We ran r2SCAN shifted to the HSE06 gap on barium copper selenide (BaCu₂Se₂) (Fddd) and found that its static index of refraction (electronic only) is 2.85, its optical dielectric constant is 8.14, its refractive index at 589 nm is 3.45, its Δn (long-wavelength limit) is 0.202, its birefringence (λ = 589 nm) is 0.621 and its lowest photon energy with direct absorption coefficient α_dir ≥ 1 μm⁻¹ is 1.73 eV. When CsCdRhF6 (Imma) is calculated with r2SCAN shifted to the HSE06 gap, the static index of refraction (electronic only) is 1.59, the optical dielectric constant is 2.54, the refractive index at 589 nm is 1.62, the Δn (long-wavelength limit) is 0.060, the birefringence (λ = 589 nm) is 0.089 and the ν_d is 28. As measured, NaH2PO4 (P21/c) has a refractive index of 1.507 (at 589 nm, middle principal value). When Na4P4O12·4H2O (P-1) is calculated with r2SCAN shifted to the HSE06 gap, the static index of refraction (electronic only) is 1.48, the optical dielectric constant is 2.18, the refractive index at 589 nm is 1.48, the Δn (long-wavelength limit) is 0.025, the birefringence (λ = 589 nm) is 0.025 and the ν_d is 82. We ran r2SCAN+U shifted to the HSE06 gap on Ba₂FeV₂O₈(OH) (P2₁/m) and found that its static index of refraction (electronic only) is 1.99, its optical dielectric constant is 3.97, its refractive index at 589 nm is 2.05, its Δn (long-wavelength limit) is 0.083, its birefringence (λ = 589 nm) is 0.092 and its ν_d is 25. We ran r2SCAN shifted to the HSE06 gap with spin–orbit coupling on the Rb-Ca-Bi compound RbCaBi (P4/nmm) and found that its static index of refraction (electronic only) is 2.66, its optical dielectric constant is 7.05, its refractive index at 589 nm is 3.34, its Δn (long-wavelength limit) is 0.041, its birefringence (λ = 589 nm) is 0.085 and its lowest photon energy with direct absorption coefficient α_dir ≥ 1 μm⁻¹ is 1.34 eV. We ran r2SCAN+rVV10 shifted to the HSE06 gap on C₁₅H₁₀F₂O (P-1) and found that its static index of refraction (electronic only) is 1.88, its optical dielectric constant is 3.52, its refractive index at 589 nm is 1.99, its Δn (long-wavelength limit) is 0.657, its birefringence (λ = 589 nm) is 0.846 and its ν_d is 8.4. When chromium vanadium sulfide (CrVS₃) (R-3) is calculated with r2SCAN shifted to the HSE06 gap, the static index of refraction (electronic only) is 3.46, the optical dielectric constant is 12.0, the refractive index at 589 nm is 3.66, the Δn (long-wavelength limit) is 0.442, the birefringence (λ = 589 nm) is 0.774 and the lowest photon energy with direct absorption coefficient α_dir ≥ 1 μm⁻¹ is 1.52 eV. We ran r2SCAN+rVV10 shifted to the HSE06 gap on GdAtBr2 (C2/m) and found that its static index of refraction (electronic only) is 1.94, its optical dielectric constant is 3.77, its refractive index at 589 nm is 2.00, its Δn (long-wavelength limit) is 0.088, its birefringence (λ = 589 nm) is 0.105 and its ν_d is 24. When iron oxide (Fe₉O₁₀) (P-1) is calculated with r2SCAN+U shifted to the HSE06 gap, the static index of refraction (electronic only) is 2.31, the optical dielectric constant is 5.32, the refractive index at 589 nm is 2.26, the Δn (long-wavelength limit) is 0.187, the birefringence (λ = 589 nm) is 0.629 and the lowest photon energy with direct absorption coefficient α_dir ≥ 1 μm⁻¹ is 1.80 eV. We ran r2SCAN+rVV10 shifted to the HSE06 gap on Ni(N₂H₄)₃(NO₃)₂ (P-3c1) and found that its static index of refraction (electronic only) is 1.68, its optical dielectric constant is 2.81, its refractive index at 589 nm is 1.70, its Δn (long-wavelength limit) is 0.147, its birefringence (λ = 589 nm) is 0.157 and its ν_d is 43. When LiAgGeF₆ (P-31c) is calculated with r2SCAN shifted to the HSE06 gap, the static index of refraction (electronic only) is 1.46, the optical dielectric constant is 2.14, the refractive index at 589 nm is 1.47, the Δn (long-wavelength limit) is 0.002, the birefringence (λ = 589 nm) is 0.002 and the ν_d is 75. We ran r2SCAN shifted to the HSE06 gap on Ba₂As₂O₅ (P2₁/c) and found that its static index of refraction (electronic only) is 1.94, its optical dielectric constant is 3.75, its refractive index at 589 nm is 1.98, its Δn (long-wavelength limit) is 0.126, its birefringence (λ = 589 nm) is 0.145 and its ν_d is 27. We ran r2SCAN+U shifted to the HSE06 gap on nickel chromium oxide (NiCrO₃) (P-1) and found that its static index of refraction (electronic only) is 2.62, its optical dielectric constant is 6.84, its refractive index at 589 nm is 3.63, its Δn (long-wavelength limit) is 0.493, its birefringence (λ = 589 nm) is 1.994 and its lowest photon energy with direct absorption coefficient α_dir ≥ 1 μm⁻¹ is 2.08 eV. When BiCd₂SbO₆ (R3) is calculated with r2SCAN shifted to the HSE06 gap, the static index of refraction (electronic only) is 2.18, the optical dielectric constant is 4.75, the refractive index at 589 nm is 2.27, the Δn (long-wavelength limit) is 0.048, the birefringence (λ = 589 nm) is 0.049 and the ν_d is 17. We ran r2SCAN shifted to the HSE06 gap on CsSeO₃F (P2₁/c) and found that its static index of refraction (electronic only) is 1.59, its optical dielectric constant is 2.52, its refractive index at 589 nm is 1.60, its Δn (long-wavelength limit) is 0.041, its birefringence (λ = 589 nm) is 0.044 and its ν_d is 56. When mercury indium gallium selenide (HgInGaSe₄) (I-4) is calculated with r2SCAN+rVV10 shifted to the HSE06 gap, the static index of refraction (electronic only) is 2.75, the optical dielectric constant is 7.58, the refractive index at 589 nm is 3.09, the Δn (long-wavelength limit) is 0.070, the birefringence (λ = 589 nm) is 0.068 and the lowest photon energy with direct absorption coefficient α_dir ≥ 1 μm⁻¹ is 1.72 eV. When BaCe(AsO₄)₂ (P-3) is calculated with r2SCAN shifted to the HSE06 gap, the static index of refraction (electronic only) is 1.81, the optical dielectric constant is 3.26, the refractive index at 589 nm is 1.85, the Δn (long-wavelength limit) is 0.087, the birefringence (λ = 589 nm) is 0.098 and the ν_d is 20. When sodium osmium oxide (Na₄OsO₅) (I4) is calculated with r2SCAN shifted to the HSE06 gap, the static index of refraction (electronic only) is 2.24, the optical dielectric constant is 5.01, the Δn (long-wavelength limit) is 0.410, the birefringence (λ = 589 nm) is 0.977, the lowest photon energy with direct absorption coefficient α_dir ≥ 1 μm⁻¹ is 1.68 eV and the computed absorption onset relative to the band gap is 0.07 eV. We ran r2SCAN+rVV10 shifted to the HSE06 gap on LiHAt (C2/m) and found that its static index of refraction (electronic only) is 1.83, its optical dielectric constant is 3.35, its refractive index at 589 nm is 1.88, its Δn (long-wavelength limit) is 0.045, its birefringence (λ = 589 nm) is 0.050 and its ν_d is 23. When Na₂BiAtO₆ (P2₁/c) is calculated with r2SCAN shifted to the HSE06 gap, the static index of refraction (electronic only) is 2.62, the optical dielectric constant is 6.89, the refractive index at 589 nm is 3.69, the Δn (long-wavelength limit) is 0.025, the birefringence (λ = 589 nm) is 0.441 and the lowest photon energy with direct absorption coefficient α_dir ≥ 1 μm⁻¹ is 1.74 eV. When Na2CoAuO4 (Amm2) is calculated with r2SCAN+U shifted to the HSE06 gap, the static index of refraction (electronic only) is 1.99, the optical dielectric constant is 3.97, the refractive index at 589 nm is 2.07, the Δn (long-wavelength limit) is 0.573, the birefringence (λ = 589 nm) is 0.658 and the ν_d is 18. We ran r2SCAN+rVV10 shifted to the HSE06 gap on TlS₃Cl (P-1) and found that its static index of refraction (electronic only) is 2.30, its optical dielectric constant is 5.28, its refractive index at 589 nm is 2.43, its Δn (long-wavelength limit) is 0.451, its birefringence (λ = 589 nm) is 0.554 and its ν_d is 12. We ran r2SCAN shifted to the HSE06 gap on Ca3Mg5Si8O24 (P1) and found that its static index of refraction (electronic only) is 1.65, its optical dielectric constant is 2.72, its refractive index at 589 nm is 1.66, its Δn (long-wavelength limit) is 0.026, its birefringence (λ = 589 nm) is 0.027 and its ν_d is 76. We ran r2SCAN+rVV10 shifted to the HSE06 gap on silver bismuth selenide (AgBi₃Se₅) (C2/m) and found that its static index of refraction (electronic only) is 4.12, its optical dielectric constant is 17.0, its refractive index at 589 nm is 5.70, its Δn (long-wavelength limit) is 0.283, its birefringence (λ = 589 nm) is 0.927 and its lowest photon energy with direct absorption coefficient α_dir ≥ 1 μm⁻¹ is 1.25 eV.